DFT results

PET-MAD-S 1.6 (machine-learned potential) gives orthorhombic NbNi3 (Pmmn, #59) a unit cell volume (Z = 2) of 96.51 Å³.

PET-OMat-S (machine-learned potential) predicts that LaPtGa2Al (Imm2) has a unit cell volume of 204.1 Å³ and a number of formula units Z of 2.

N12 gives orthorhombic BaSrZrS2Te2 (Cmcm, #63) a volume of the unit cell (Z = 4) of 828.1 Å³.

DFT (PBEsol) predicts that triclinic Zn3Hg3S5Se (P1, #1) has a unit cell volume of 271.5 Å³ and a number of formula units Z of 1.

SevenNet-0 (machine-learned potential) predicts that monoclinic Hf3Ta2Co2 (C2/m, #12) has a unit cell volume of 246.4 Å³ and a number of atoms in the cell of 14.

AM05 gives trigonal CsZnBiF6 (P312, #149) a unit cell volume of 192.0 Å³ and a number of formula units Z of 1.

PW91 predicts that face-centered cubic Au has a volume of the unit cell of 73.01 Å³ and a number of atoms in the cell of 4.

r2SCAN meta-GGA predicts that LuMn3B2 (P6/mmm) has a cell volume V of 71.28 Å³, a number of formula units Z of 1 and a volume per atom of 11.88 Å³.